Computed values

## PdCuSn2 (space group P-3m1)
PET-OMat-S (machine-learned potential) results
lowest optical phonon at the zone centre (negative if imaginary): 108.5 cm⁻¹

## zinc-blende ZnS (space group F-43m), +2.4% biaxial strain in the (001) plane
Stillinger-Weber (force field) results
lowest optical phonon at the zone centre (negative if imaginary): 462.5 cm⁻¹

## tetragonal B3N2P (space group I-4m2)
AM05 results
lowest optical phonon at the zone centre (negative if imaginary): 348.4 cm⁻¹
mean electronic relative permittivity: 8.119
long-wavelength refractive index (mean over directions): 2.849

## BaAl2HfO6 (space group P4/mmm), at 5 GPa
PET-MAD-S 1.6 (machine-learned potential) results
lowest optical phonon at the zone centre (negative if imaginary): -227.1 cm⁻¹

## wurtzite SiC, (10-10) biaxial strain, ε = -1.5%
PBEsol results
lowest optical phonon at the zone centre (negative if imaginary): 250.2 cm⁻¹
mean lattice thermal conductivity at 300 K: 596.7 W/(m K)
lattice thermal conductivity across the c axis at 300 K: 617.0 W/(m K)
lattice thermal conductivity along the c axis at 300 K: 556.2 W/(m K)
mean lattice thermal conductivity at 300 K with a single isotope of each element: 682.8 W/(m K)
measured: unstrained SiC (4H, P63mc): thermal conductivity = 4.9 W/(cm K) (298 K, high purity), thermal conductivity = 345 W/(m K) (single crystal, along c, 300 K, semi-insulating); unstrained SiC (α, P63mc): thermal conductivity = 490 W/(m K) (in the basal plane)

## rock-salt NaCl (space group Fm-3m), (001) biaxial strain, ε = +1.5%
PBEsol results
remark: doubtful
lowest optical phonon at the zone centre (negative if imaginary): 149.7 cm⁻¹

## ordered Mo0.5W0.5Te2, nanosheet, biaxial in-plane strain ε = +0.75%
Stillinger-Weber (force field) results
lowest optical phonon at the zone centre (negative if imaginary): 87.66 cm⁻¹

## hcp Ag (space group P63/mmc), at 3 GPa
PET-OMat-S (machine-learned potential) results
lowest optical phonon at the zone centre (negative if imaginary): 70.52 cm⁻¹

## BeZnSe2 (space group R3m)
PBEsol results
lowest optical phonon at the zone centre (negative if imaginary): 72.22 cm⁻¹
mean lattice thermal conductivity at 300 K: 22.61 W/(m K)
lattice thermal conductivity across the c axis at 300 K: 24.40 W/(m K)
lattice thermal conductivity along the c axis at 300 K: 19.01 W/(m K)
mean lattice thermal conductivity at 300 K with a single isotope of each element: 25.00 W/(m K)

## LiBGeS4 (space group I-4)
PET-OMat-S+D3(BJ) (machine-learned potential) results
lowest optical phonon at the zone centre (negative if imaginary): 116.2 cm⁻¹
mean lattice thermal conductivity at 300 K: 7.731 W/(m K)
lattice thermal conductivity across the c axis at 300 K: 7.381 W/(m K)
lattice thermal conductivity along the c axis at 300 K: 8.432 W/(m K)
mean lattice thermal conductivity at 300 K with a single isotope of each element: 7.873 W/(m K)

## AuAlGa (space group F-43m)
MACE-MPA-0 (machine-learned potential) results
lowest optical phonon at the zone centre (negative if imaginary): 148.9 cm⁻¹

## trigonal AgCuIn2 (space group P3m1)
PBEsol results
lowest optical phonon at the zone centre (negative if imaginary): 37.86 cm⁻¹

## NiAs-type SnCu, under 4 GPa pressure
PBEsol results
lowest optical phonon at the zone centre (negative if imaginary): 126.6 cm⁻¹
resistivity from phonons at 300 K (in the basal plane): 4.510 μΩ cm
resistivity from phonons at 300 K (along c): 5.959 μΩ cm
electron-phonon coupling constant λ: 0.292
electrons' mean free path at 300 K: 19.02 nm

## SrMg2N2 (space group P-3m1), -0.8% uniaxial strain along [11-20]
PBEsol results
lowest optical phonon at the zone centre (negative if imaginary): 134.5 cm⁻¹
mean lattice thermal conductivity at 300 K: 9.828 W/(m K)
lattice thermal conductivity across the c axis at 300 K: 11.19 W/(m K)
lattice thermal conductivity along the c axis at 300 K: 7.109 W/(m K)
mean lattice thermal conductivity at 300 K with a single isotope of each element: 9.979 W/(m K)

## hcp Zn (space group P63/mmc)
r2SCAN results
lowest optical phonon at the zone centre (negative if imaginary): 72.11 cm⁻¹

## tetragonal CuO (space group P42/mmc), (001) biaxial strain, ε = +1%
PET-OMat-S (machine-learned potential) results
lowest optical phonon at the zone centre (negative if imaginary): 167.0 cm⁻¹

## tetragonal PbZn2S2Se (space group I-4m2)
PET-OMat-S (machine-learned potential) results
lowest optical phonon at the zone centre (negative if imaginary): 39.80 cm⁻¹

## wurtzite BeO (space group P63mc), (10-10) biaxial strain, ε = +0.8%
revPBE+D3(BJ) results
remark: doubtful
lowest optical phonon at the zone centre (negative if imaginary): 285.8 cm⁻¹

## InAlP2 (space group P-4m2), -3.6% uniaxial strain along [100]
PBEsol results
lowest optical phonon at the zone centre (negative if imaginary): 92.83 cm⁻¹
mean lattice thermal conductivity at 300 K: 33.16 W/(m K)
lattice thermal conductivity across the c axis at 300 K: 35.53 W/(m K)
lattice thermal conductivity along the c axis at 300 K: 28.41 W/(m K)
mean lattice thermal conductivity at 300 K with a single isotope of each element: 33.24 W/(m K)

## cubic TiPdAgGa (space group F-43m)
PET-MAD-S 1.6 (machine-learned potential) results
lowest optical phonon at the zone centre (negative if imaginary): 131.8 cm⁻¹

## cubic PtCu3 (space group Pm-3m), -1.2% [001] uniaxial strain
r2SCAN results
lowest optical phonon at the zone centre (negative if imaginary): 137.5 cm⁻¹

## monoclinic TaNb3As2P2 (space group Cm)
PET-OMat-S (machine-learned potential) results
lowest optical phonon at the zone centre (negative if imaginary): 123.2 cm⁻¹

## half-Heusler LiAlSi, under 5 GPa pressure
PBEsol results
lowest optical phonon at the zone centre (negative if imaginary): 377.7 cm⁻¹

## BAl2P3 (space group Imm2)
PBEsol results
lowest optical phonon at the zone centre (negative if imaginary): 130.3 cm⁻¹
mean lattice thermal conductivity at 300 K: 60.60 W/(m K)
mean lattice thermal conductivity at 300 K with a single isotope of each element: 60.93 W/(m K)